r2SCAN predicts that Zn₂Mg₃Ba₂ (space group C2/m) has a Ba 5p orbital occupancy per atom of 6.0, a Ba 5p-band center vs. EF (occupied states) of -14.14 eV, a Zn 3d orbital occupancy per atom of 10 and a Zn 3d-band center vs. EF (occupied states) of -7.27 eV.

r2SCAN gives GaPdLaGe₂ (space group I4̄m2) a Ga 4s orbital occupancy per atom of 1.1, a Ga 4s-band center vs. EF (occupied states) of -7.11 eV, a Ga 4p orbital occupancy per atom of 2.0, a Ga 4p-band center vs. EF (occupied states) of -4.73 eV, a Ge 4s orbital occupancy per atom of 1.3 and a Ge 4s-band center vs. EF (occupied states) of -9.42 eV.

r²SCAN+rVV10 predicts that C₁₁H₈Br₃HgN₃O (space group C2/m) has a Hg 5d orbital occupancy per atom of 9.9, a band center ε_5d − E_VBM of occupied Hg states of -6.57 eV, a C 2p orbital occupancy per atom of 2.6, a band center ε_2p − E_VBM of occupied C states of -5.19 eV, an O 2p orbital occupancy per atom of 4.6 and a band center ε_2p − E_VBM of occupied O states of -3.12 eV.

r2SCAN gives ThK₂O₃ (space group C2/m) a K 3p orbital occupancy per atom of 6.0, a band center ε_3p − E_VBM of occupied K states of -12.25 eV, a Th 6d orbital occupancy per atom of 1.5, a band center ε_6d − E_VBM of occupied Th states of -1.77 eV, a Th 5f orbital occupancy per atom of 0.7 and a band center ε_5f − E_VBM of occupied Th states of -0.75 eV.

r²SCAN+U+rVV10 predicts that MnMgTlCl₆ (space group P3̄) has a Tl 6s orbital occupancy per atom of 1.5, a band center ε_6s − E_VBM of occupied Tl states of -3.89 eV, a Tl 6p orbital occupancy per atom of 1.0, a Mn 3d orbital occupancy per atom of 5.2, a band center ε_3d − E_VBM of occupied Mn states of -2.74 eV and a Cl 3p orbital occupancy per atom of 5.6.

r2SCAN gives Rh₃Co₃Mo₂ (space group Amm2) a Mo 4d orbital occupancy per atom of 5.2, a Mo 4d-band center vs. EF (occupied states) of -3.24 eV, a Co 3d orbital occupancy per atom of 7.7, a Co 3d-band center vs. EF (occupied states) of -2.41 eV, a Rh 4d orbital occupancy per atom of 8.2 and a Rh 4d-band center vs. EF (occupied states) of -3.52 eV.

r2SCAN predicts that Al₃Au₂NiHf₃ (space group P6̄2m) has an Al 3p orbital occupancy per atom of 2.6 and an Al 3p-band center vs. EF (occupied states) of -3.47 eV.

r2SCAN gives PdCa₆O₈ (space group Fm3̄m) a Pd 4d orbital occupancy per atom of 8.0, a band center ε_4d − E_VBM of occupied Pd states of -3.23 eV, an O 2p orbital occupancy per atom of 5.3 and a band center ε_2p − E_VBM of occupied O states of -1.74 eV.

r²SCAN+rVV10 predicts that SnGaBr₅ (space group Cc) has a Ga 4s orbital occupancy per atom of 1.0, a band center ε_4s − E_VBM of occupied Ga states of -7.68 eV, a Ga 4p orbital occupancy per atom of 1.6, a Sn 5s orbital occupancy per atom of 1.9, a band center ε_5s − E_VBM of occupied Sn states of -4.72 eV and a Sn 5p orbital occupancy per atom of 1.5.

r²SCAN+rVV10 predicts that C24H34O2S2 (space group P-1) has a C 2p orbital occupancy per atom of 2.9, a band center ε_2p − E_VBM of occupied C states of -4.30 eV, a H 1s orbital occupancy per atom of 0.7, a band center ε_1s − E_VBM of occupied H states of -4.61 eV, an O 2p orbital occupancy per atom of 4.6 and a band center ε_2p − E_VBM of occupied O states of -2.90 eV.

r2SCAN predicts that ZnIn2Ga3 (space group Cm) has a Ga 4s orbital occupancy per atom of 1.2, a Ga 4s-band center vs. EF (occupied states) of -5.77 eV, a Ga 4p orbital occupancy per atom of 2.1 and a Ga 4p-band center vs. EF (occupied states) of -3.76 eV.

r2SCAN predicts that Ag₂Mg₃Sc (space group Pmc2₁) has a Sc 3d orbital occupancy per atom of 2.0, a Sc 3d-band center vs. EF (occupied states) of -1.33 eV, an Ag 4d orbital occupancy per atom of 9.8 and an Ag 4d-band center vs. EF (occupied states) of -5.39 eV.

r2SCAN gives CuPtFe₂ (space group Cmmm) a Fe 3d orbital occupancy per atom of 6.6, a Fe 3d-band center vs. EF (occupied states) of -3.11 eV, a Pt 5d orbital occupancy per atom of 9.0, a Pt 5d-band center vs. EF (occupied states) of -4.17 eV, a Cu 3d orbital occupancy per atom of 9.7 and a Cu 3d-band center vs. EF (occupied states) of -3.16 eV.

r2SCAN predicts that GaPdNiLa (space group P3̄m1) has a La 5d orbital occupancy per atom of 2.1, a La 5d-band center vs. EF (occupied states) of -2.52 eV, a La 4f orbital occupancy per atom of 0.2, a La 4f-band center vs. EF (occupied states) of -2.01 eV, a Ni 3d orbital occupancy per atom of 8.9 and a Ni 3d-band center vs. EF (occupied states) of -1.91 eV.

r2SCAN gives CuPd₂Y₈ (space group C2/m) an Y 4d orbital occupancy per atom of 2.1, an Y 4d-band center vs. EF (occupied states) of -1.31 eV, a Pd 4d orbital occupancy per atom of 9.2, a Pd 4d-band center vs. EF (occupied states) of -3.41 eV, a Cu 3d orbital occupancy per atom of 9.7 and a Cu 3d-band center vs. EF (occupied states) of -3.00 eV.

r2SCAN gives InRhEu (space group Pnma) an In 5s orbital occupancy per atom of 1.1, an In 5s-band center vs. EF (occupied states) of -5.92 eV, an In 5p orbital occupancy per atom of 1.8 and an In 5p-band center vs. EF (occupied states) of -2.58 eV.